DFT results

Calculations on a ZnTe(110) (F-43m)/InAs(110) (F-43m) stack, lattice match 2 with r²SCAN+rVV10 (remark: this method missed its lab check) yield a valence band offset of the film with respect to the substrate of -0.07 eV and a conduction band offset of the film with respect to the substrate of 1.48 eV.
Calculations on Mn3Fe3PtCo [P4mm, no. 99] (biaxially strained by -0.75% in the (001) plane) with PBEsol (remark: doubtful) yield a strain perpendicular to the (001) plane of 0.646 %.
With r²SCAN with HSE06 band edges, we obtain for Cl on O's site in BaMgO2 [P4/nmm] (site 2c at 0.25 0.25 0.66, in the growth that favours it most) (remark: further charges may be stable) a defect formation energy at the valence band maximum (q = 0) of 2.51 eV.
Calculations on Ti2PdNiZn2In2 [P-4m2, no. 115] with AM05 yield an enthalpy of formation of -0.29 eV atom⁻¹.
With r²SCAN+rVV10, we obtain for Im-3 IrSb3(110) on Fm-3m PbPo(110) a shortest distance across the interface of 2.72 angstrom.
With r2SCAN, we obtain for LaRuPF [P4/nmm, no. 129] an unscreened Drude plasma energy of 2.55 eV, a lowest bare plasma energy over all polarisations of 1.16 eV, a lowest plasmon frequency of 10.54 eV, an absorptance averaged over the solar spectrum in the opaque limit of 60 %, a T_vis of a 10 nm film of 26 % and a width of the hyperbolic frequency range of 0.16 eV.
Calculations on Ba7Ru4O15Cl2 [R-3m, no. 166] with HSE06 yield a calculated Eg of 0.41 eV.
With r2SCAN, we obtain for Ti4SnO10 [P-1] a m* of holes at 12° from the normal to (100) of 1.7 m_e, a mh* (20° from b*) of 1.8 m_e and a hole band mass in a direction inclined at 16° to [001] of 2.7 m_e.
With r2SCAN, we obtain for La2PdPt [Amm2, no. 38] a real part of the dielectric constant at a wavelength of 633 nm of 0.29 and an imaginary permittivity ε″ at 633 nm of 17.
Calculations on Ag2GeS3 [Cmc21] (+2.4% biaxial strain in the (100) plane) with PBEsol (remark: doubtful: the gap is so narrow that the bands may be inverted) yield an electron effective mass m* of 0.10 m_e.
Calculations on amorphous Ta73La27 oxide with r²SCAN+rVV10 (remark: a learned potential made the glass; this method failed its lab check; its conductivities tend to be low) yield an AF thermal conductivity at 600 K of 0.744 W m⁻¹ K⁻¹.
Calculations on SrLa3Rh4O12 [Pm, no. 6] with r2SCAN yield a G-modulus of 58.9 GPa, a Young's modulus E of 160 GPa, a Poisson's ratio of 0.36, a mass per unit volume of 7.40 g/cm³, a bulk modulus B of 187 GPa and a universal anisotropy index A^U of 0.73.
Calculations on calcium zirconate [Cmcm, no. 63] with r2SCAN yield a root-mean-square displacement of Ca along one axis at 0 K of 0.049 angstrom, a root-mean-square displacement of Zr along one axis at 0 K of 0.033 angstrom and a root-mean-square displacement of O along one axis at 0 K of 0.055 angstrom.
With r²SCAN+rVV10, we obtain for Sr3YTe4 [Cmmm, no. 65] a width of the hyperbolic frequency range of 0.00 eV and a mean imaginary dielectric constant ε₂ due to interband transitions at wavelengths of 800 to 2500 nm of 0.89.
Calculations on c-sodium thioantimonate with r2SCAN yield a mean net atomic charge of Na from Bader analysis of 0.87 e, a mean net atomic charge of Sb from Bader analysis of 1.63 e and a mean net atomic charge of S from Bader analysis of -1.06 e.
Calculations on Ag2AtF·H2O [P21] with r²SCAN shifted to the HSE06 gap + spin-orbit coupling yield a calculated absorption edge offset above Eg of 0.01 eV, an E_onset (direct absorption, α = 10/μm) of 2.04 eV, a direct optical absorption coefficient α at λ = 589 nm of 12 per μm and an ideal solar cell efficiency for a 0.5 μm thick absorber with direct absorption only of 31.7 %.